Sr4PdO6 (R-3c) / r2SCAN / unit cell volume (hexagonal axes, Z = 6) 974.8 Å³ / volume per atom 14.77 Å³
tetragonal ErV4Al8 (I4/mmm) / r2SCAN / cell volume (Z = 2) 435.2 Å³ / volume per atom 16.74 Å³
cubic ScMgPtGa (F-43m) / r2SCAN / unit cell volume 275.4 Å³ / number of atoms in the cell 16
rhombohedral COS (R3m) / LDA / volume of the conventional unit cell (hexagonal axes, 9 atoms) 160.7 Å³ / volume per atom 17.85 Å³
monoclinic K3Rb3H4Br2 (C2) / PBEsol / unit cell volume (24 atoms) 706.7 Å³
monoclinic NbCrB7C (Pm) / PBEsol / cell volume (Z = 1) 79.31 Å³ / volume per atom 7.931 Å³
cubic NbO2F (Im-3) / r2SCAN / unit-cell volume 942.2 Å³ / number of formula units Z 12
Ti2CoNiGe2 (Pmc21) / HSE06 / conventional cell volume 162.0 Å³ / number of formula units Z 2
tetragonal CeMn2Si2 (I4/mmm) / PBEsol / unit-cell volume 155.5 Å³ / number of formula units Z 2
orthorhombic LaGdFeC2 (Pnma) / PBE / unit cell volume 331.6 Å³ / number of atoms in the cell 20
triclinic Co2Hf2NbN5 (P1) / r2SCAN / volume of the conventional unit cell (20 atoms) 217.2 Å³
monoclinic ScWAs3 (C2/m) / r2SCAN+rVV10 / unit cell volume (20 atoms) 403.6 Å³